crystal; space group; theory; result
NaPbB5O9; P21/c; r²SCAN; "electron m* (∥ b) 1.2 m_e; electron effective mass at 2° from the c axis 1.7 m_e; effective mass of electrons at an angle of 2° to the normal of the (100) plane 18 m_e"
Cr2Fe3Si3O12; Cc; r2SCAN+U; "avg. Bader charge (Fe) 1.53 e; avg. Bader charge (Cr) 1.94 e; avg. Bader charge (Si) 3.30 e; avg. Bader charge (O) -1.53 e"